Computed values

Fe8Pt (space group I4/mmm) / DFT (r2SCAN) / total magnetic moment per formula unit 22.43 μB
CaMn$_{2}$O$_{3}$ (space group P2$_{1}$/m, no. 11) / PBE+U / net moment per formula unit 0.00 μB
Hf$_{4}$N$_{3}$ (space group R$\bar{3}$m, no. 166) / DFT (r2SCAN) / magnetic moment 0.00 μB per formula unit
double perovskite AlCa$_{2}$O$_{6}$Ta / DFT (r2SCAN) / magnetic moment 0.00 μB/formula unit
O$_{6}$Pb$_{2}$RuTa (space group P4/mmm, no. 123) / MS2 (remark: another spin order may be lower) / magnetic moment 1.01 μB per formula unit
Rb2TeI6 (space group Fm-3m) / r²SCAN+rVV10 / magnetic moment 0.00 μB per formula unit
Hf$_{3}$S$_{5}$ (space group R$\bar{3}$m, no. 166) / r²SCAN+rVV10 / total magnetic moment 0.00 μB per formula unit
Fe$_{5}$Ni (space group Cmmm, no. 65) / DFT (r2SCAN) / total spin moment 14.61 μB per formula unit